DFT results

HSE run on AgFeS2 (silver iron disulfide) [I-4] finished: cell volume V = 341.8 Å³, number of atoms in the cell = 16
vdW-DF-cx run on hcp copper finished: cell volume V (2 atoms) = 22.98 Å³
SCAN run on TaTiC [P-3m1] finished: cell volume V (6 atoms) = 79.80 Å³, volume per atom = 13.30 Å³
HSE run on GaBaGeH [P3m1] finished: cell volume V (Z = 1) = 85.04 Å³